Computed values

1. LiPo4Te3 (space group Pbam, #55), wavelength: 633, thickness: 10: r²SCAN difference in reflectivity between polarization directions at a wavelength of 633 nm 2 points
2. Ga3S4 (space group P-43m, #215): r2SCAN+rVV10 difference in reflectivity between polarization directions at a wavelength of 633 nm 0 points, ⟨ε_2^inter⟩ (λ = 800–2500 nm) 4.1, ⟨σ_abs⟩/V over the 700–1350 nm band for a small sphere in H₂O 30.6 μm² per μm³, ⟨σ_abs⟩/V over the 400–700 nm band for a small sphere in H₂O 2.4 μm² per μm³